DFT results

Crystal  Space group  Method  Width of the hyperbolic range of photon energy [eV]  Chroma C*  Lightness L*  Redness a*  Yellowness b*  Least plasma energy over polarisations [eV]
NbTeSe  R3m  DFT (r2SCAN)  0.31  4  68  -2  -3  0.69
Y2AuSi3  Fddd, No. 70  DFT (r2SCAN)  0.00  5  77  0.00  5  2.88
Y8CuP5S3  P63/mmc, No. 194  DFT (r2SCAN)  0.00  10  54  3  -10  2.06
Ca3Au4  R-3, No. 148  r2SCAN+rVV10  0.00  1  80  1  1  3.49
PrNdTe2  R-3m, No. 166  r2SCAN+rVV10  0.00  27  49  25  10  5.67
ScHfZr4Ge4  P4/m, No. 83  DFT (r2SCAN)  0.00  3  74  -1  3  2.33
Ti4MoC4N  R-3m  r2SCAN+rVV10  0.00  5  67  2  -5  3.72